According to r2SCAN+U shifted to the HSE06 gap, La2MnO6 in C2/c has a calculated offset of the absorption onset above the band gap of 0.23 eV, a photon energy at which the direct absorption coefficient reaches 10 μm⁻¹ of 3.04 eV, a 589 nm absorption coefficient due to k-conserving transitions of 0.91 per μm and a photovoltaic efficiency limit of a 0.5 μm film from direct optical transitions of 15.2 %. According to r2SCAN shifted to the HSE06 gap, RbAgIrF6 in C2 has a calculated offset of the absorption onset above the band gap of 0.02 eV, a photon energy at which the direct absorption coefficient reaches 10 μm⁻¹ of 2.25 eV, a 589 nm absorption coefficient due to k-conserving transitions of 0.00 per μm and a photovoltaic efficiency limit of a 0.5 μm film from direct optical transitions of 8.9 %. According to r2SCAN shifted to the HSE06 gap, Bi2Ni2TiMg in I-42d, No. 122 has a calculated offset of the absorption onset above the band gap of 0.34 eV, a photon energy at which the direct absorption coefficient reaches 10 μm⁻¹ of 0.92 eV, a 589 nm absorption coefficient due to k-conserving transitions of 56 per μm and a photovoltaic efficiency limit of a 0.5 μm film from direct optical transitions of 9.8 %. At the r2SCAN+rVV10 shifted to the HSE06 gap level, Rb3KAg2P2 in Pm shows a calculated offset of the absorption onset above the band gap of 0.33 eV, a photon energy at which the direct absorption coefficient reaches 10 μm⁻¹ of 2.47 eV, a 589 nm absorption coefficient due to k-conserving transitions of 0.49 per μm and a photovoltaic efficiency limit of a 0.5 μm film from direct optical transitions of 19.0 %.